crystal; symmetry; theory; remark; result
GaInZnTe4; I-4; r2SCAN+rVV10; -; "maximum phonon wavenumber 222 cm^-1; highest zone-centre LO frequency 222 cm^-1; arithmetic mean of the phonon frequencies 120 cm^-1; Debye characteristic temperature from the first moment of the phonon spectrum 230 K; largest phonon DOS gap 18 cm^-1; vibrational energy at 0 K 22.3 meV per atom"
SnAgLa3Se7; P63; r2SCAN+rVV10; -; "maximum phonon wavenumber 270 cm^-1; highest zone-centre LO frequency 270 cm^-1; arithmetic mean of the phonon frequencies 125 cm^-1; Debye characteristic temperature from the first moment of the phonon spectrum 240 K; largest phonon DOS gap 26 cm^-1; vibrational energy at 0 K 23.3 meV per atom"
orthorhombic inverse perovskite Ca3SiO; Pnma; r2SCAN; -; "maximum phonon wavenumber 433 cm^-1; arithmetic mean of the phonon frequencies 221 cm^-1; Debye characteristic temperature from the first moment of the phonon spectrum 424 K; largest phonon DOS gap 0 cm^-1; vibrational energy at 0 K 41.1 meV per atom; cV(298 K) 0.682 kJ/(kg K)"
colquiriite-type AlSrLiF6; -; r2SCAN; -; "maximum phonon wavenumber 709 cm^-1; highest zone-centre LO frequency 709 cm^-1; arithmetic mean of the phonon frequencies 312 cm^-1; Debye characteristic temperature from the first moment of the phonon spectrum 599 K; largest phonon DOS gap 61 cm^-1; vibrational energy at 0 K 58.1 meV per atom"
CsCl-type LaTl; Pm-3m; r2SCAN; -; "maximum phonon wavenumber 129 cm^-1; arithmetic mean of the phonon frequencies 68 cm^-1; Debye characteristic temperature from the first moment of the phonon spectrum 130 K; largest phonon DOS gap 0 cm^-1; vibrational energy at 0 K 12.6 meV per atom; cV(298 K) 0.144 kJ/(kg K)"
VNaCs2O4; P21/m; r2SCAN; -; "maximum phonon wavenumber 876 cm^-1; highest zone-centre LO frequency 876 cm^-1; arithmetic mean of the phonon frequencies 285 cm^-1; Debye characteristic temperature from the first moment of the phonon spectrum 546 K; largest phonon DOS gap 389 cm^-1; vibrational energy at 0 K 53.0 meV per atom"
Ca2Cr2O7; C2/m; r2SCAN+U; -; "maximum phonon wavenumber 922 cm^-1; highest zone-centre LO frequency 918 cm^-1; arithmetic mean of the phonon frequencies 358 cm^-1; Debye characteristic temperature from the first moment of the phonon spectrum 687 K; largest phonon DOS gap 35 cm^-1; vibrational energy at 0 K 66.6 meV per atom"
TiNiSi-type CoMnGe; -; r2SCAN; -; "maximum phonon wavenumber 317 cm^-1; arithmetic mean of the phonon frequencies 199 cm^-1; Debye characteristic temperature from the first moment of the phonon spectrum 382 K; largest phonon DOS gap 0 cm^-1; vibrational energy at 0 K 37.0 meV per atom; cV(298 K) 0.369 kJ/(kg K)"
C6H4CuN6O2; P21/m; r2SCAN+rVV10; -; "maximum phonon wavenumber 3244 cm^-1; arithmetic mean of the phonon frequencies 925 cm^-1; Debye characteristic temperature from the first moment of the phonon spectrum 1774 K; largest phonon DOS gap 1577 cm^-1; vibrational energy at 0 K 172.0 meV per atom; cV(298 K) 0.807 kJ/(kg K)"
CaNi2O5; Pmmn; r2SCAN+U; may be too low, without LO-TO splitting; maximum phonon wavenumber 837 cm^-1
IrCu2O5; C2/c; r2SCAN; may be too low, without LO-TO splitting; maximum phonon wavenumber 703 cm^-1
Fe2GeS4; Pnma; r2SCAN; -; "maximum phonon wavenumber 425 cm^-1; highest zone-centre LO frequency 425 cm^-1; arithmetic mean of the phonon frequencies 210 cm^-1; Debye characteristic temperature from the first moment of the phonon spectrum 404 K; largest phonon DOS gap 44 cm^-1; vibrational energy at 0 K 39.1 meV per atom"